Computed values

PET-OMat-S (machine-learned potential) gives ZnO in F-43m a volume of the conventional unit cell of 99.17 Å³, a number of atoms in the cell of 8 and a volume per atom of 12.40 Å³. PBEsol gives AlLaF$_{6}$ in Fm$\bar{3}$m a volume of the conventional unit cell of 564.5 Å³ and a number of formula units Z of 4. MACE-MPA-0 (machine-learned potential) gives Mn$_{2}$YSiP in I4mm a volume of the conventional unit cell (10 atoms) of 149.4 Å³. PBEsol predicts that aragonite CaCO$_{3}$ in Pnma has a volume of the conventional unit cell (Z = 4) of 222.6 Å³. r2SCAN predicts that AgInSnS4 in Imma has a volume of the conventional unit cell (28 atoms) of 634.2 Å³. PBE gives InGaAsSb in Pmm2 a volume of the conventional unit cell of 120.5 Å³, a number of formula units Z of 1 and a volume per atom of 30.12 Å³. MACE-MPA-0 (machine-learned potential) predicts that K2IrBr6 in Fm-3m has a volume of the conventional unit cell of 1190 Å³ and a number of atoms in the cell of 36. MACE-MPA-0 (machine-learned potential) gives Ni$_{2}$As in Fm$\bar{3}$m a volume of the conventional unit cell (12 atoms) of 165.0 Å³. MACE-MPA-0 (machine-learned potential) predicts that GaAuO3 in Cmmm has a volume of the conventional unit cell (20 atoms) of 243.4 Å³. AM05 gives ZnPdY$_{2}$ in P4/mmm a volume of the conventional unit cell (4 atoms) of 85.40 Å³. r²SCAN+rVV10 predicts that Li$_{2}$SnSe$_{3}$·7H$_{2}$O in P$\bar{1}$ has a volume of the conventional unit cell (Z = 2) of 640.4 Å³. PET-MAD-S 1.6 (machine-learned potential) gives Pd$_{2}$Sc$_{2}$Ca in P4/mbm a volume of the conventional unit cell of 211.7 Å³ and a number of atoms in the cell of 10. r2SCAN predicts that Ba2IrZnSe6 in Fm-3m has a volume of the conventional unit cell of 1031 Å³ and a number of formula units Z of 4. rev-vdW-DF2 predicts that KTlRb$_{2}$H$_{4}$ in Cmmm has a volume of the conventional unit cell of 364.8 Å³, a number of atoms in the cell of 16 and a volume per atom of 22.80 Å³. PBEsol gives Mg6IrPd2 in P-3m1 a volume of the conventional unit cell (Z = 1) of 152.8 Å³ and a volume per atom of 16.97 Å³. HSE06 gives MnFeScO4 in Imma a volume of the conventional unit cell (28 atoms) of 325.1 Å³. r²SCAN+U gives VK$_{3}$Si$_{2}$O$_{7}$ in Cmcm a volume of the conventional unit cell of 711.9 Å³ and a number of formula units Z of 4. r²SCAN+D3(BJ) predicts that Y3Lu3WO12 in R3 has a volume of the conventional unit cell (hexagonal axes, 57 atoms) of 742.2 Å³. PBEsol predicts that Rb4TeSeS4 in No. 8 has a volume of the conventional unit cell of 604.2 Å³, a number of formula units Z of 2 and a volume per atom of 30.21 Å³. r2SCAN gives Sc2Ti2N3 in C2/m a volume of the conventional unit cell (14 atoms) of 166.6 Å³. r2SCAN gives CaF2 in Fm-3m a volume of the conventional unit cell of 160.9 Å³, a number of formula units Z of 4 and a volume per atom of 13.41 Å³. r2SCAN predicts that Ru$_{2}$LaNaO$_{6}$ in P4/mmm has a volume of the conventional unit cell of 120.4 Å³ and a number of atoms in the cell of 10. PET-OMat-S (machine-learned potential) predicts that Zn$_{2}$MgSe$_{3}$ in Cmc2$_{1}$ has a volume of the conventional unit cell of 593.5 Å³ and a number of atoms in the cell of 24. r2SCAN predicts that Rh$_{4}$TiMg$_{3}$ in P4/mmm has a volume of the conventional unit cell (8 atoms) of 116.7 Å³. r2SCAN gives LaGaO3 in Pm-3m a volume of the conventional unit cell of 58.53 Å³, a number of atoms in the cell of 5 and a volume per atom of 11.71 Å³. r²SCAN+D3(BJ) predicts that LaSiTe$_{3}$ in P$\bar{3}$1m has a volume of the conventional unit cell of 365.2 Å³, a number of formula units Z of 2 and a volume per atom of 36.52 Å³. PBE gives RbLuSe2 in R-3m a volume of the conventional unit cell (hexagonal axes) of 360.4 Å³ and a number of formula units Z of 3. r²SCAN+U+rVV10 predicts that Mn$_{5}$O$_{8}$ in C2/m has a volume of the conventional unit cell (26 atoms) of 270.4 Å³. LDA predicts that chalcopyrite AlCuSe$_{2}$ has a volume of the conventional unit cell (Z = 4) of 331.8 Å³. LDA gives Pb$_{2}$SSe in R3m a volume of the conventional unit cell (hexagonal axes, 12 atoms) of 394.1 Å³. r²SCAN+rVV10 predicts that B20 PtAl in P213 has a volume of the conventional unit cell (8 atoms) of 115.2 Å³. PET-MAD-S 1.6 (machine-learned potential) gives K2MgZrS4 in P2/m a volume of the conventional unit cell (Z = 1) of 184.3 Å³.